{"formula": "alpha-Fe2O3", "sg": "R-3c", "xc": "r2SCAN", "volume of the conventional unit cell (hexagonal axes, Z = 6) [Å³]": 309.4}